Simulation summary

| formula | space group | method | remark | result |
|---|---|---|---|---|
| MgAg2MoSe4 | I-4 | AM05 | not the ground state | cell volume V (Z = 2) 410.4 Å³ |
| ordered Al₀.₅Ga₀.₅As | Cm, #8 | PET-MAD-S 1.6 (machine-learned potential) | - | unit cell volume 183.1 Å³; number of atoms in the cell 8; volume per atom 22.89 Å³ |
| Heusler ScPd2In | Fm-3m | DFT-PBEsol | - | volume of the unit cell (Z = 4) 272.5 Å³ |
| NaCl-type lithium bromide | - | DFT-r2SCAN | - | conventional cell volume (8 atoms) 162.5 Å³ |